Simulation summary

compound  symmetry  system  functional  result
Al3CuNi2Sc3  P-62m  -  r2SCAN meta-GGA  bulk modulus 112 GPa
Cr3Si-type HgTi3  -  -  RPBE  calculated band gap 0.00 eV
ZrMn2Si2  I4/mmm  -  r2SCAN meta-GGA  formation energy -0.62 eV per atom
F4Pb  I4/mmm  nanosheet, 2 ML  DFT-LDA  cleavage energy 0.48 J/m²
Cu4KS3  P4/mmm  C incorporated on the S sublattice (4-fold site), 1 in every 12 substituted  DFT-LDA  density of states within about 0.4 eV of the Fermi level 0.446 states/eV per atom
CNTaZr  P4/mmm  -  MACE-MPA-0 (machine-learned potential)  lowest optical phonon at the zone centre (negative if imaginary) 125.7 cm⁻¹
CoLi4O6Sn  C2  -  r2SCANh  band gap by r2SCANh 2.41 eV; excess of the least direct gap over the band gap by r2SCANh 0.12 eV
HgPSeS2  P-1  -  rev-vdW-DF2  density 5.23 g/cm³; energy above competing phases -2 meV/atom